DFT results

Ba$_{4}$Ca$_{2}$Sn$_{9}$O$_{24}$ (C2/m)
functional: r²SCAN
shear elastic modulus: 41 GPa
elastic modulus: 110 GPa